Simulation summary

We ran DFT-HSE06 on TiAg2In4 (P4/mmm) and found that its volume of the conventional unit cell is 149.1 Å³, its number of atoms in the cell is 7 and its volume per atom is 21.31 Å³.

We ran MACE-MPA-0 (machine-learned potential) on WMnNiAl (#216) and found that its cell volume (16 atoms) is 204.2 Å³.